First-principles data

Within r²SCAN + SOC, conduction electrons in In2TeS2 (I41md) is found to have a Seebeck coefficient at 300 K (doping 1e+18 per cm³) of -320 μV/K, a Seebeck coefficient at 300 K (doping 1e+19 per cm³) of -140 μV/K and a Seebeck coefficient at 300 K (doping 1e+20 per cm³) of -38 μV/K.

Within r²SCAN+rVV10, CsZnSbSe3 (P21/m) is found to have a quadrupole coupling size (Zn) of 3.39 MHz, a highest NQR line (Zn) of 0.907 MHz, a field gradient Vzz (Sb) of -10.5 ×10²¹ V/m², a field gradient's asymmetry (Sb) of 0.09, a quadrupole coupling size (Sb) of 138 MHz and a highest NQR line (Sb) of 41.3 MHz.

Within r²SCAN+rVV10, Rb2HgO (Cm) is found to have a calculated band gap of 1.02 eV.

Within r²SCAN, ScZr2Al (I4/mmm) is found to have a magnetic moment of 0.00 μB/atom.

Hf2MoAl (P4/mmm) was studied in r²SCAN, where its interband ε2 (3 eV) equals 26 and its interband ε2 (5 eV) equals 7.7.

Within r²SCAN+rVV10, C7H4Cl5FOTi (P21/c) is found to have a field gradient Vzz (Ti) of 1.48 ×10²¹ V/m², a field gradient's asymmetry (Ti) of 0.42, a quadrupole coupling size (Ti) of 8.87 MHz, a highest NQR line (Ti) of 1.87 MHz, a field gradient Vzz (O) of -13.5 ×10²¹ V/m² and a field gradient's asymmetry (O) of 0.44.

Within SevenNet-0 (machine-learned potential), NaRhF6 (R-3) is found to have a lowest optical phonon at the zone centre (negative if imaginary) of -74.08 cm⁻¹.

NiVSe2 (P21/m) was studied in r²SCAN, where its electrons per atom (filled shells, Ni 3d) equals 8.8, its band centre from the Fermi level (filled shells, Ni 3d) equals -2.06 eV, its electrons per atom (filled shells, V 3d) equals 3.8, its band centre from the Fermi level (filled shells, V 3d) equals -1.89 eV, its electrons per atom (filled shells, Se 4p) equals 4.6 and its band centre from the Fermi level (filled shells, Se 4p) equals -3.96 eV.

LaSc3Ag4 (P4/mmm) was studied in r²SCAN, where its resistivity times mean free path along worst axis equals 16.4 ×10⁻¹⁶ Ω m².

Within r²SCAN+rVV10, a film of Mo(100) (Im-3m) on W(100) (Im-3m), fit 4 is found to have a work of separation of 8.61 J/m², a shortest distance across of 2.73 Å and a contact potential of -0.339 eV.

ZrMn2BC (Cmcm) was studied in r²SCAN, where its bulk modulus equals 191 GPa.

ZrTaP (Pnma) was studied in r²SCAN, where its volume equals 16.9 Å³/atom.

Within r²SCAN+U+rVV10, Rb2NiBr2Cl4 (I4/mmm) is found to have an energy above hull of 150 meV/atom and a density of 3.71 g/cm³.

Sr2ScSb2 (Ibam) was studied in r²SCAN+rVV10, where its field gradient Vzz (Sr) equals 2.06 ×10²¹ V/m², its field gradient's asymmetry (Sr) equals 0.43, its quadrupole coupling size (Sr) equals 15.2 MHz, its highest NQR line (Sr) equals 2.49 MHz, its field gradient Vzz (Sc) equals -3.26 ×10²¹ V/m² and its field gradient's asymmetry (Sc) equals 0.68.

Within r²SCAN+U, PbMnF6 (Fm-3m) is found to have a nearest neighbours (Mn–F) of 1.81 Å and a nearest neighbours (Pb–F) of 2.42 Å.

MnRuRhGa (R3m) (at 3 GPa) was studied in PBEsol, where its volume equals 13.0 Å³/atom.

CsGa3 (I-4m2) was studied in r²SCAN, where its calculated least direct gap slope with log volume equals -2.41 eV and its hydrostatic bulk modulus equals 35.5 GPa.

Within r²SCAN, MgNb2N3 (P63/mcm) is found to have a density of 6.77 g/cm³, an energy above competing phases of -92 meV/atom, a cohesive energy of 6.20 eV/atom and a states at Fermi level of 0.01 per eV per atom.

Within r²SCAN+DMFT at 600 K with a fixed double counting, CuMnTe4 (P21/c) (double counting: fixed, kelvin: 600) is found to have a magnetic ions' share of the states at the poorer edge of the gap by DMFT, taken as 0 if there is no gap or a wide band sets it of 0.00 %.

Within B3LYP, BaSm2Ti4O12 (Pm) is found to have a volume of 12.6 Å³/atom.

MgLuPt2Al2 (P-3m1) was studied in PBEsol, where its density of states within about 0.2 eV of the Fermi level equals 0.439 states/eV per atom, its shear modulus (Hill average) equals 49.25 GPa, its Young's modulus (Hill average) equals 129.6 GPa, its elastic constant C11 equals 233.2 GPa, its elastic constant C12 equals 116.3 GPa and its elastic constant C13 equals 73.29 GPa.

Sc6In2BO (Fm-3m) was studied in r²SCAN, where its field gradient Vzz (O) equals 0.00 ×10²¹ V/m².

Within r²SCAN with HSE06 band edges, Si on Ga's site in Sr2GaTaO6 (I4/m) (remark: further charges may be stable) is found to have an emission width at 300 K (hole capture at charge 0) of 0.69 eV.

Within r²SCAN, ScZr2Cu4Si4 (Immm) is found to have a states at the Fermi level per eV per atom of its element (Sc 3d) of 0.75, a states at the Fermi level per eV per atom of its element (Zr 4d) of 0.83, a states at the Fermi level per eV per atom of its element (Cu 3d) of 0.084 and a states at the Fermi level per eV per atom of its element (Si 3p) of 0.14.